Computed values

Crystal	Symmetry	Functional	Free-carrier plasma energy averaged over all directions [eV]	Intraband plasma frequency ωp (E ∥ ab) [eV]	Unscreened plasma frequency along c [eV]	Direction-averaged ρλ [10⁻¹⁶ Ω m²]	(ρλ)_ab [10⁻¹⁶ Ω m²]	ρλ along the c-axis [10⁻¹⁶ Ω m²]
Al4ZnGa	P4/mmm, No. 123	DFT (PBEsol)	10.99	11.36	10.21	6.001	5.660	6.824
PdIn2	I4/mcm, No. 140	r2SCAN meta-GGA	6.606	6.983	5.778	11.33	10.63	13.03